DFT results

AlCuRh (space group P3m1) / PBEsol / volume of the conventional unit cell: 39.62 Å³ / number of atoms in the cell: 3
In5AgCu3 (space group I-4m2) / r2SCAN / unit cell volume (Z = 2): 363.8 Å³